Computed values

monoclinic BiSbSeTe₂ (space group Cm, No. 8); PET-OMat-S+D3(BJ) (machine-learned potential); volume of the conventional unit cell 932.7 Å³; number of atoms in the cell 30
tetragonal ZnGa₂Se₄ (space group P4̄2m, No. 111); PET-OMAD-S (machine-learned potential); volume of the conventional unit cell (7 atoms) 163.8 Å³; volume per atom 23.40 Å³
orthorhombic RhCu₅Zn₆ (space group Cmmm, No. 65); r2SCAN; volume of the conventional unit cell (Z = 2) 303.6 Å³
monoclinic Ca₂TiWO₆ (space group P2₁/c, No. 14); r2SCANh; volume of the conventional unit cell (20 atoms) 229.4 Å³; volume per atom 11.47 Å³
PdCo3Ge2Si2 (space group Pm); PBE; volume of the conventional unit cell (Z = 1) 106.8 Å³
cubic RuRhAgCu (space group F4̄3m, No. 216); PBEsol; volume of the conventional unit cell (Z = 4) 221.7 Å³
dhcp Pd (space group P6₃/mmc, No. 194); EAM (force field); volume of the conventional unit cell 58.82 Å³; number of atoms in the cell 4; volume per atom 14.71 Å³
trigonal CdZnSSe (space group P3m1, No. 156); PET-OMAD-S (machine-learned potential); volume of the conventional unit cell (12 atoms) 281.6 Å³
tetragonal BaSr₂Fe₂O₆ (space group I4/mmm, No. 139); rigid-ion Morse (force field) (remark: not the ground state); volume of the conventional unit cell (22 atoms) 323.1 Å³
rhombohedral Ag₃F₂ (space group R3̄, No. 148); HSE06; volume of the conventional unit cell (hexagonal axes) 519.9 Å³; number of atoms in the cell 30
CdIn2O4 (space group R3m); r2SCAN; volume of the conventional unit cell (hexagonal axes, 168 atoms) 2334 Å³
rhombohedral Pt (space group R3̄m, No. 166); optB88-vdW; volume of the conventional unit cell (hexagonal axes, 9 atoms) 142.3 Å³; volume per atom 15.81 Å³